Calculated properties

DFT (r2SCAN) predicts that LaZn10Al (space group I41/amd) has a logarithmic moment ω_log of the Eliashberg spectral function at the r2SCAN level of 14.0 meV, a clean-limit London penetration depth (r2SCAN) of 60 nm, a r2SCAN superconducting coherence length in the clean limit of 1384 nm and a λ⟨ω²⟩ (r2SCAN) of 118 meV².